At the r²SCAN+rVV10 level, R3m InSe(0001) on R-3m NaHoS2(0001) shows a work of separation of 0.297 J/m², a shortest distance across of 3.16 Å and an interface dipole of 0.770 eV. According to r²SCAN+rVV10, the InSiSe<sub>3</sub> homobilayer (remark: this method failed a lab check: work of separation) has a work of separation of 0.254 J/m². At the r²SCAN+rVV10 level, a SnO<sub>2</sub>(110)/Pb<sub>3</sub>O<sub>4</sub>(100) junction shows a work of separation of 0.920 J/m², a shortest distance across of 2.02 Å and an interface dipole of 0.896 eV. At the r²SCAN+rVV10 level, Fd-3m Bi2Sn2O7(110) on P-4m2 Si3Ge(112) [diamond structure (110)] shows a work of separation of 1.43 J/m², a shortest distance across of 1.63 Å and an interface dipole of -0.0353 eV. At the r²SCAN+rVV10 level, a SnSe(010) (Cmcm)/LaYO<sub>3</sub>(001) junction shows a work of separation of 0.82 J/m², a shortest distance across of 2.17 Å and an interface dipole of 0.92 eV. According to r²SCAN+rVV10, a Sr<sub>2</sub>Ru<sub>3</sub>O<sub>10</sub>(10-1)/CaAg(001) junction has a work of separation of 3.35 J/m², a shortest distance across of 2.09 Å and a contact potential of 2.42 eV. According to r²SCAN+rVV10, a Ca<sub>3</sub>V<sub>2</sub>O<sub>8</sub>(100)/FeSe<sub>2</sub>(001) junction has a work of separation of 1.23 J/m², a shortest distance across of 1.91 Å and an interface dipole of -1.17 eV. According to r²SCAN+rVV10, an YPtSb(110)/Si<sub>3</sub>Ge(112) [diamond structure (110)] junction has a work of separation of 2.07 J/m², a shortest distance across of 2.40 Å and an interface dipole of -1.04 eV.